Simulation summary

Compound; Space group; Functional; Remark; Net moment [μB per formula unit]
L10-ordered GaMn; -; DFT (PBE); other calculations of this phase find no net moment; 2.43
Co₂O₁₀RbTa₃; P4/mmm, tetragonal; PBE+U; another spin order may be lower; 6.00